First-principles data

Crystal, Space group, Method, CIE L*, CIE 1976 a* coordinate, Colour coordinate b*, CIELAB chroma C*
rhombohedral In2Ta3Te6, R32, r2SCAN+rVV10, 70, 0.00, -1, 1
hexagonal HfInMg, P6_3/mmc, r²SCAN, 79, -3, 1, 3
hexagonal Al3Ge2RuY3, P-62m, r²SCAN, 74, 3, -4, 5
tetragonal BCo2FeHf, P4/mmm, r²SCAN, 77, -2, -3, 3